Q: What does r2SCAN+rVV10 give for monoclinic AcAlBaS4 (No. 11)?
A: The V_zz at the Ba nucleus is -4.58 ×10²¹ V/m², the asymmetry parameter of the electric field gradient at Ba is 0.51, the Ba quadrupolar coupling constant C_Q (absolute value) is 26.1 MHz, the highest Ba NQR frequency is 13.6 MHz, the V_zz at the Al nucleus is -0.62 ×10²¹ V/m² and the asymmetry parameter of the electric field gradient at Al is 0.31.